Computed values

Sc4AsTe3 [Cmmm] was studied in r2SCAN, where its γ (most stable face and termination) equals 0.43 J m⁻² and its work function of the most stable termination of the lowest-energy surface equals 3.39 eV.
Within r2SCAN, rhombohedral Sc3AlO6 [R-3] (temp. 300 K) is found to have a percentage ratio of third-order to harmonic forces under classical thermal sampling of 13, a percentage share of four-phonon interactions in the scattering of heat-conducting phonons of 2 and a coherence contribution to lattice thermal conductivity in percent of 4.
monoclinic BaSb3 [C2/m] was studied in HSE06 with spin–orbit coupling, where its undoped Seebeck coefficient along the third-best conducting direction at 300 K equals 1 μV/K, its undoped Seebeck coefficient along the third-best conducting direction at 600 K equals -28 μV/K and its undoped Seebeck coefficient along the third-best conducting direction at 900 K equals -55 μV/K.
Within r2SCAN, orthorhombic Mg5HfPt6 [Cmmm] is found to have a density of states at the Fermi energy of 0.23 per eV per atom.
Within r2SCAN, rhombohedral Sc4Rh2PdSn [R-3m] is found to have a V/N of 18 A^3/atom.
Within r2SCAN, tetragonal Pt4AuZn5 [P4/mmm] (remark: metallic, and in good metals electrons carry most of the heat) is found to have a bulk-to-shear modulus ratio of 3.11, a longitudinal wave speed c_L of 4.13 km/s, a v_t of 1.96 km/s, an average speed of sound of 2.20 km/s, a characteristic Debye temperature Θ of 269 K and a glass limit of κ_lat of 0.75 W/m-K.
Within r2SCAN, tetragonal Ca2Pd4Ga3Ge [P-4m2] is found to have a formation energy from the elements of -0.7 eV per atom.
triclinic C30H26F8S2 [P-1] was studied in r2SCAN+rVV10, where its C 2p PDOS per atom integrated over occupied states equals 2.7, its C 2p-band center vs. VBM (occupied states) equals -5.36 eV, its H 1s PDOS per atom integrated over occupied states equals 0.7, its H 1s-band center vs. VBM (occupied states) equals -5.00 eV, its S 3p PDOS per atom integrated over occupied states equals 3.8 and its S 3p-band center vs. VBM (occupied states) equals -4.00 eV.